formula, space group, method, remark, result
Pt7ZnGe2, I4/mmm, DFT (r2SCAN), -, density of states at the Fermi level with spin-orbit coupling 0.49 per eV per atom
Hf6IrGa2, P-62m, DFT (r2SCAN), -, density of states at the Fermi level with spin-orbit coupling 0.95 per eV per atom
HfZr2Al, P4/mmm, DFT (r2SCAN), -, density of states at the Fermi level with spin-orbit coupling 1.00 per eV per atom; cohesive energy per atom with spin-orbit coupling (SOC) 5.41 eV/atom
YRe4Si2, P42/mnm, DFT (r2SCAN), -, density of states at the Fermi level with spin-orbit coupling 0.48 per eV per atom
CoBi3, P21/c, r2SCAN+rVV10, -, density of states at the Fermi level with spin-orbit coupling 0.52 per eV per atom
Mn2Pd4SnSb, R-3m, DFT (r2SCAN), -, density of states at the Fermi level with spin-orbit coupling 0.40 per eV per atom
CaPd3Sn, Cmcm, DFT (r2SCAN), -, density of states at the Fermi level with spin-orbit coupling 0.46 per eV per atom
HfVTe4, P2/m, r2SCAN+rVV10, -, density of states at the Fermi level with spin-orbit coupling 0.34 per eV per atom
Ba2IrPtGe, P4/nmm, DFT (r2SCAN), -, density of states at the Fermi level with spin-orbit coupling 0.30 per eV per atom
Ti5Sn3O, P63/mcm, DFT (r2SCAN), -, density of states at the Fermi level with spin-orbit coupling 0.61 per eV per atom
HoHg2, P6/mmm, DFT (r2SCAN), 4f levels left out, density of states at the Fermi level with spin-orbit coupling 0.51 per eV per atom
HfTiTa14, Cmmm, DFT (r2SCAN), -, density of states at the Fermi level with spin-orbit coupling 1.40 per eV per atom; cohesive energy per atom with spin-orbit coupling (SOC) 7.20 eV/atom
MgPt2Zn3, P6/mmm, DFT (r2SCAN), -, density of states at the Fermi level with spin-orbit coupling 0.32 per eV per atom; cohesive energy per atom with spin-orbit coupling (SOC) 3.26 eV/atom
Ti4SnC2Sb, P-6m2, DFT (r2SCAN), -, density of states at the Fermi level with spin-orbit coupling 0.52 per eV per atom
WRhIr4, Cmmm, DFT (r2SCAN), -, density of states at the Fermi level with spin-orbit coupling 0.61 per eV per atom; cohesive energy per atom with spin-orbit coupling (SOC) 6.63 eV/atom
Sc4Ru2ZnSn, R-3m, DFT (r2SCAN), -, density of states at the Fermi level with spin-orbit coupling 0.45 per eV per atom